{"compound": "CaMo6S8", "space_group": "R-3", "system": "neutral sulfur monovacancy (V_S), S-rich growth conditions, 6c site at fractional coordinates (0, 0, 0.24)", "method": "r2SCAN", "formation energy [eV]": 3.03}
{"compound": "ordered La4As2.5P0.5", "space_group": "I-4", "system": "neutral lanthanum monovacancy (V_La) (3-fold site), 28-atom supercell, elemental reference states", "method": "AM05", "remark": "doubtful: it includes the strain energy of another functional's geometry", "formation energy [eV]": 2.09}
{"compound": "ordered In0.125Ga0.875P0.125Sb0.875", "space_group": "Cm", "system": "neutral gallium monovacancy (V_Ga) (site 7 of 7), 32-atom supercell, elemental reference states", "method": "LDA", "remark": "doubtful: it includes the strain energy of another functional's geometry", "formation energy [eV]": 2.19}
{"compound": "NbTi2Si2C5", "space_group": "P3m1", "system": "neutral niobium self-interstitial (Nb_i), 30-atom supercell, elemental reference states", "method": "r2SCAN+SOC", "remark": "doubtful: the cells may differ in a second way, such as a distortion that only some of them made, so their differences needn't come from the stated change", "formation energy [eV]": -0.54}
{"compound": "Hf3PtCu2Zn3", "space_group": "P31m", "system": "neutral interstitial carbon atom (C_i), 27-atom supercell, elemental reference states", "method": "r2SCAN", "formation energy [eV]": 0.04}
{"compound": "KYTe2", "space_group": "R-3m", "system": "neutral tellurium monovacancy (V_Te), tellurium chemical potential at its upper limit", "method": "r2SCAN+rVV10", "formation energy [eV]": 4.48}
{"compound": "SrMgPt2Zn", "space_group": "I-4m2", "system": "neutral zinc-on-magnesium antisite (Zn_Mg), 25-atom supercell, elemental reference states", "method": "HSE06", "remark": "doubtful: it includes the strain energy of another functional's geometry", "formation energy [eV]": 0.33}
{"compound": "CaAl3Ge", "space_group": "P1", "system": "neutral aluminum monovacancy (V_Al) (site 1 of 3), 25-atom supercell, elemental reference states", "method": "PBEsol", "formation energy [eV]": 0.08}